## defect chalcopyrite mercury gallium sulfide (HgGa2S4)
PET-OMAD-S (machine-learned potential) results
minimum optical phonon frequency ω_min at the Γ point (imaginary modes negative): 57.40 cm⁻¹
mean linear expansion coefficient α at 300 K: 7.411 10⁻⁶/K
Grüneisen parameter at 300 K: 0.511
heat capacity at constant pressure (300 K): 158.76 J/(mol K)
standard entropy at 298.15 K: 227.57 J/(mol K)